DFT results

Q: What does r²SCAN+U, at 0 K, by one route give for aluminium vanadate in Cmm2, orthorhombic?
A: The spontaneous polarization is 73.8 μC/cm2.

Q: What does DFT (r2SCAN) give for kappa-gallium(III) oxide?
A: The spontaneous polarization is 24.2 μC/cm2, the upper limit of the energy barrier to polarisation reversal is 17.2 meV atom⁻¹, the upper bound to the double-well depth of the polar distortion is 17.2 meV atom⁻¹, the upper bound on the theoretical polarization switching field is 17.6 MV/cm and the energy of the nonpolar reference structure relative to the polar phase is 17.2 meV atom⁻¹.

Task: estimate the r²SCAN+U result for Fe2P2O7 in P-1.
Answer: spontaneous polarization 0.0 μC/cm2

Task: estimate the DFT (r2SCAN) result for OsNdO4 in Pna21, orthorhombic (remark: 4f levels left out).
Answer: spontaneous polarization 7.1 μC/cm2, upper limit of the energy barrier to polarisation reversal 28.0 meV atom⁻¹, upper bound to the double-well depth of the polar distortion 28.0 meV atom⁻¹, upper bound on the theoretical polarization switching field 79.9 MV/cm and energy of the nonpolar reference structure relative to the polar phase 28.0 meV atom⁻¹

Task: estimate the r²SCAN+U result for In2AlMoO6 in R3.
Answer: spontaneous polarization 75.1 μC/cm2, upper limit of the energy barrier to polarisation reversal 61.3 meV atom⁻¹, upper bound to the double-well depth of the polar distortion 35.4 meV atom⁻¹, upper bound on the theoretical polarization switching field 34.9 MV/cm and energy of the nonpolar reference structure relative to the polar phase 35.4 meV atom⁻¹